Calculated properties

Crystal & Space group & Method & Result \\
\hline
La6Pt2RhRu & R3 & r²SCAN & resistivity times mean free path along worst axis 30.4 ×10⁻¹⁶ Ω m² \\
Au2Ca2Ga & C2/m & r²SCAN & resistivity times mean free path along worst axis 29.3 ×10⁻¹⁶ Ω m² \\
Li4MgPt2In & P-4m2 & r²SCAN & resistivity times mean free path along worst axis 16.7 ×10⁻¹⁶ Ω m² \\
RhPd7Pt4 & P-3m1 & r²SCAN & resistivity times mean free path along worst axis 10.1 ×10⁻¹⁶ Ω m²; spin polarisation of current 6 % \\
AlPt3Sr3 & Cmcm & r²SCAN & resistivity times mean free path along worst axis 43.0 ×10⁻¹⁶ Ω m² \\
B4FeIr4Y2 & Fmmm & r²SCAN & resistivity times mean free path along worst axis 33.2 ×10⁻¹⁶ Ω m² \\
MgNb3S6 & P6322 & r²SCAN & resistivity times mean free path along worst axis 81.9 ×10⁻¹⁶ Ω m² \\
P2Rh8Y & C2/m & r²SCAN & resistivity times mean free path along worst axis 26.0 ×10⁻¹⁶ Ω m² \\
Ca2PdSb & P21/m & r²SCAN+rVV10 & resistivity times mean free path along worst axis 62.6 ×10⁻¹⁶ Ω m²; spin polarisation of current -15 % \\
MnSn2S4 & Imma & r²SCAN & resistivity times mean free path along worst axis 46.8 ×10⁻¹⁶ Ω m²; spin polarisation of current 36 % \\
BiNa & P4/mmm & r²SCAN+rVV10 & resistivity times mean free path along worst axis 34.6 ×10⁻¹⁶ Ω m² \\
δ′-NTi2 & - & r²SCAN & resistivity times mean free path along worst axis 24.5 ×10⁻¹⁶ Ω m² \\
La3Ni4Sn2 & C2/m & r²SCAN & resistivity times mean free path along worst axis 43.8 ×10⁻¹⁶ Ω m² \\
PS5Sc6 & C2/m & r²SCAN & resistivity times mean free path along worst axis 19.8 ×10⁻¹⁶ Ω m² \\
La6Au2ON & P21/c & r²SCAN+rVV10 & resistivity times mean free path along worst axis 34.4 ×10⁻¹⁶ Ω m² \\
BaRhAgSn2 & I-4m2 & r²SCAN & resistivity times mean free path along worst axis 17.7 ×10⁻¹⁶ Ω m² \\
MgRh4Sn6 & I-42m & r²SCAN & resistivity times mean free path along worst axis 53.9 ×10⁻¹⁶ Ω m² \\
Hf4Ta2Ga3C3 & C2/c & r²SCAN & resistivity times mean free path along worst axis 31.7 ×10⁻¹⁶ Ω m² \\
AuIn2Sr & Cmcm & r²SCAN & resistivity times mean free path along worst axis 28.7 ×10⁻¹⁶ Ω m² \\
MgO6Pt2Rh & Cmmm & r²SCAN & resistivity times mean free path along worst axis 123 ×10⁻¹⁶ Ω m²; spin polarisation of current 14 % \\
Ce3S6Zn & Cmc21 & r²SCAN & resistivity times mean free path along worst axis 928 ×10⁻¹⁶ Ω m²; spin polarisation of current 100 % \\
C2NNb6 & P-3m1 & r²SCAN & resistivity times mean free path along worst axis 41.6 ×10⁻¹⁶ Ω m² \\
NiPtZn3 & C2/c & r²SCAN & resistivity times mean free path along worst axis 15.2 ×10⁻¹⁶ Ω m² \\
AgC3Sc6 & P21/m & r²SCAN & resistivity times mean free path along worst axis 86.7 ×10⁻¹⁶ Ω m² \\